formula & symmetry & theory & result \\
\hline
cubic WNb & Fd-3m & PBEsol+DMFT & electronic heat capacity coefficient γ 2.934 mJ/(mol K²) \\
YIr2Ga3 & Cmcm & r²SCAN & energy above hull 62 meV/atom; cohesive energy 5.20 eV/atom; states at Fermi level 0.33 per eV per atom; unenhanced Sommerfeld coefficient 4.74 mJ/(mol K²); density 10.93 g/cm³; formation energy with spin-orbit coupling -0.703 eV/atom \\
monoclinic ZrLaOSe2 & C2/m & r²SCAN & energy above hull 123 meV/atom; cohesive energy 5.99 eV/atom; states at Fermi level 0.06 per eV per atom; unenhanced Sommerfeld coefficient 0.65 mJ/(mol K²); density 6.27 g/cm³ \\
trigonal Sr2BaO3 & P-3m1 & r²SCAN & entropy at 298.15 K 180.36 J/(mol K) \\
cubic Ru2Ta & Fd-3m & PBEsol+DMFT & electronic heat capacity coefficient γ 9.054 mJ/(mol K²) \\
NbSi & P213 & PBEsol+DMFT & electronic heat capacity coefficient γ 2.670 mJ/(mol K²) \\
monoclinic RuZnCa2O6 & C2/m & r²SCAN & energy above hull 45 meV/atom; cohesive energy 4.95 eV/atom; states at Fermi level 0.44 per eV per atom; unenhanced Sommerfeld coefficient 10.3 mJ/(mol K²); density 4.95 g/cm³ \\
orthorhombic In2Ag2Mg & Pmmn & r²SCAN & energy above hull 1 meV/atom; cohesive energy 2.58 eV/atom; states at Fermi level 0.27 per eV per atom; unenhanced Sommerfeld coefficient 3.15 mJ/(mol K²); density 7.28 g/cm³ \\
NiPd2Sn6 & P21/c & r²SCAN & energy above hull 88 meV/atom; cohesive energy 3.79 eV/atom; states at Fermi level 0.37 per eV per atom; unenhanced Sommerfeld coefficient 7.74 mJ/(mol K²); density 8.53 g/cm³; formation energy with spin-orbit coupling -0.179 eV/atom \\
tetragonal AlCo4Fe3 & P4/mmm & r2SCAN, quasi-harmonic to first order, at constant pressure, with the electrons' part, if any & heat capacity at constant pressure at 300 K by r2SCAN 180.8 J/(mol K) \\
orthorhombic ZrCrAgS4 & Imma & r²SCAN & isochoric heat capacity (50 K) 42.0 J/(mol K); isochoric heat capacity (100 K) 90.3 J/(mol K); isochoric heat capacity (200 K) 141.4 J/(mol K); isochoric heat capacity (298 K) 158.2 J/(mol K); isochoric heat capacity (600 K) 170.1 J/(mol K); isochoric heat capacity (1000 K) 172.9 J/(mol K) \\
Mn2Pd9Te & P4/mmm & r²SCAN & energy above hull 41 meV/atom; cohesive energy 4.11 eV/atom; states at Fermi level 0.74 per eV per atom; unenhanced Sommerfeld coefficient 21.0 mJ/(mol K²); density 10.7 g/cm³; formation energy with spin-orbit coupling -0.300 eV/atom \\